First-principles data

## Zn₄Te₃Se in P4̄3m, Ag interstitial defect (Agᵢ)
r2SCAN+rVV10 results
remark: may include the filling of a band
Eb of one added Ag atom: -2.25 eV